Calculated properties

## LiBeN2H5F4 (space group No. 33), S incorporated on the F sublattice (S_F), 4a site (0.2, 0.89, 0.8), in equilibrium with the host's decomposition products
r2SCAN with HSE06 band edges results
defect formation energy at the valence band maximum (q = +1): -0.76 eV
defect formation energy at the valence band maximum (q = 0): 2.52 eV
defect formation energy at the valence band maximum (q = -1): 5.46 eV